Compound  Space group  Method  Result
V5Mo2Cr2  P-1  r2SCAN meta-GGA  cell volume 121.4 Å³; number of atoms in the cell 9
Ca3Ag3BiP2  P-6  MS2  cell volume (9 atoms) 196.7 Å³; volume per atom 21.86 Å³